Computed values

PBEsol run on Ba2HfS2Te2 (space group I4/mmm) (remark: without LO-TO splitting) finished: ω_max(Γ) = 330 cm^-1
r2SCAN+rVV10 run on Rb2ReI2Cl4 (space group C2/m) finished: mean Bader effective charge Q_B of Rb = 0.87 e, mean Bader effective charge Q_B of Re = 1.56 e, mean Bader effective charge Q_B of I = -0.41 e, mean Bader effective charge Q_B of Cl = -0.62 e
HSE06 run on Bi2MnPd3O8 (space group P-1) finished: calculated band gap in one spin channel = 1.96 eV
r2SCAN shifted to the HSE06 gap run on Sr3H5At (space group Cmcm) finished: absorption threshold for vertical transitions at α = 1 μm⁻¹ = 3.84 eV, calculated offset of the absorption onset above the band gap = 0.62 eV, absorption threshold for vertical transitions at α = 10 μm⁻¹ = 4.18 eV, absorption coefficient at 589 nm from direct transitions = 0.00 per μm, maximum theoretical PV efficiency for a 0.5-micrometer-thick absorber (direct absorption only) = 0.2 %
r2SCAN+D3(BJ) run on CdClI (space group P-1), Cm order with 58% unlike pairs finished: relative energy vs. C2/m ordering = 13.52 meV per atom
r2SCAN run on K2TcF6 (space group P-3m1) finished: maximum spin moment within an atomic sphere = 1.72 Bohr magnetons
r2SCAN+U run on KV(HPO3)2 (space group Cmc2_1) finished: J_s = 0.15 T
r2SCAN run on Sc2Au4Zn3 (space group C2/m) finished: Bader volume averaged over Sc sites = 10.8 Å³, Bader volume averaged over Au sites = 23.3 Å³, Bader volume averaged over Zn sites = 14.1 Å³
r2SCAN with HSE06 band edges run on Zn2SeS (space group R3m), F on S's site finished: (1+/1-) charge transition level above the VBM = 1.98 eV, (1+/1-) charge transition level below the CBM = 0.63 eV
r2SCAN run on Y3Mg3N (space group Fd-3m) finished: bulk modulus = 64 GPa
r2SCAN run on NiIn3 (space group Pnma) finished: mean atomic volume = 20.0 Å³ per atom
r2SCAN+rVV10 with HSE06 band edges run on BaIn2Se4 (space group Fddd), La-for-Ba substitution (La_Ba), site 8a at 0.12 0.12 0.12 (remark: further charges may be stable) finished: unpaired-spin count for q = +1 = 0.00, unpaired-spin count for q = 0 = 1